Computed values

* CoNi4Al5 (No. 156), -3.6% (0001) biaxial strain: PBEsol+DMFT coefficient of the T-linear term in the electronic heat capacity 20.70 mJ/(mol K²)